Computed values

With RPBE, we obtain for α-La a net magnetic moment μ of 0.00 μB/atom.

Calculations on HgCoC4N4Se4 [I-4] with hybrid DFT (HSE06) yield an average electron effective mass of 7.41 m0.

Calculations on a neutral Hf vacancy in HfZr4N [C2/c] (Hf-rich) with DFT (r2SCAN) yield an energy of formation of 2.79 eV.

Calculations on Y2Rh3PdGe4 [P-4m2] with DFT (r2SCAN) yield an orbital-resolved DOS at EF for Y 4d (eV⁻¹ per Y atom) of 0.63, an orbital-resolved DOS at EF for Rh 4d (eV⁻¹ per Rh atom) of 0.47, an orbital-resolved DOS at EF for Pd 4d (eV⁻¹ per Pd atom) of 0.33, an orbital-resolved DOS at EF for Ge 4s (eV⁻¹ per Ge atom) of 0.023 and an orbital-resolved DOS at EF for Ge 4p (eV⁻¹ per Ge atom) of 0.34.

With r²SCAN+rVV10 with HSE06 band edges, we obtain for an aluminum substitutional on zinc in ordered Mg0.75Zn0.25Te [P-43m] (in the growth that favours it most) an E_form at the VBM (q = +1) of -1.37 eV and an E_form at the VBM (q = -1) of 3.71 eV.

With r²SCAN+rVV10, we obtain for CaInBi2 [P4/mmm] (remark: metallic, and in good metals electrons carry most of the heat) a K/μ of 2.62, a compressional wave velocity of 2.64 km/s, a transverse wave speed cT of 1.33 km/s, an average speed of sound of 1.49 km/s, a Debye temperature (ΘD) of 143 K and a lower limit of lattice thermal conductivity of 0.31 W/(m·K).

Calculations on CuF2 [Pnnm] (start: r²SCAN) with DFT (r²SCAN) yield an Eg (r2SCAN starting point of G0W0) of 0.83 eV.

With r²SCAN+U, we obtain for ZnCoFe4O8 [F-43m] (at 300 K) a median mean free path of heat-carrying phonons of 190 nm, a κ-weighted median phonon speed of 3.6 km/s and a median phonon scattering time for heat-carrying modes of 45 ps.

Calculations on Ti2PoO6 [Pbcn] (gap: HSE06, wavelength: 589, thickness: 500) with r²SCAN with independent particles and HSE06's gap, at 589 nm yield a refractive index at 589 nm (for photon energies below the direct gap) of 2.61 and a refractive-index anisotropy Δn at 589 nm (when below the direct energy gap) of 0.156.

Calculations on Ni8RhS8 [Fm-3m] with DFT (r2SCAN) yield an absorption cross section per particle volume (C_abs/V) for a small sphere immersed in water, 400 to 700 nm of 21 μm²/μm³ and an absorption cross section per particle volume (C_abs/V) for a small sphere immersed in water, 700 to 1350 nm of 7.2 μm²/μm³.

Calculations on Ne [Im-3m] with r²SCAN+D3(BJ) yield an average electron effective mass of 0.76 m0. As measured, Ne (solid, Fm-3m) has an electron mass of 0.5 m_e (from Wannier series of CH3I impurity, impurity exciton spectra).

With r²SCAN+U, we obtain for SrFe3(PO4)3 [Imma] an elastic shear modulus of 58.1 GPa, a Young's modulus E of 149 GPa, a Poisson ratio of 0.29, a mass density of 3.88 g/cm^3, an incompressibility K of 116 GPa and a universal elastic anisotropy index of 0.10.

With DFT (r2SCAN), we obtain for tetragonal Na3PS4 (remark: signs depend on the cell's orientation) an electronic part of the linear electro-optic coefficient r63 of 2.44 pm/V and an electronic part of the linear electro-optic coefficient r41 of 2.47 pm/V.

Calculations on Sr4GeP [P4/mmm] with DFT (r2SCAN) yield an absorption cross section per particle volume (C_abs/V) for a small sphere immersed in water, 400 to 700 nm of 9.7 μm²/μm³ and an absorption cross section per particle volume (C_abs/V) for a small sphere immersed in water, 700 to 1350 nm of 2.6 μm²/μm³.

With r²SCAN shifted to the HSE06 gap, we obtain for Lu4N2S3 [C2/m] a theoretical absorption onset energy minus bandgap of 0.96 eV, a photon energy hν at the 10 per micron onset of direct absorption of 3.66 eV, an absorption coefficient at 589 nm from direct transitions of 0.00 per μm and an ideal solar cell efficiency η (thickness L = 0.5 μm, direct absorption) of 3.6 %.

With DFT (r2SCAN), we obtain for RuAgZn [P4/nmm] a width of the hyperbolic region of 0.39 eV and an average interband contribution to Im(ε) in the 800–2500 nm range of 39.